r2SCAN+rVV10 predicts that Na$_{4}$TiS$_{4}$ in I-42m, #121 has a cell volume V of 478.3 Å³, a number of formula units Z of 2 and a volume per atom of 26.57 Å³.
SG4 predicts that ordered Hg$_{0.2}$Zn$_{0.8}$Te in Imm2, #44 has a unit-cell volume of 581.5 Å³, a number of atoms in the cell of 20 and a volume per atom of 29.08 Å³.
r2SCAN gives Ti$_{2}$FeNiSb$_{2}$ in R3m, #160 a volume of the unit cell (hexagonal axes, Z = 3) of 305.5 Å³.
r2SCAN+rVV10 gives BeP$_{2}$O$_{6}$ (beryllium polyphosphate) in P4$_{3}$2$_{1}$2, #96 a cell volume V (36 atoms) of 414.7 Å³ and a volume per atom of 11.52 Å³.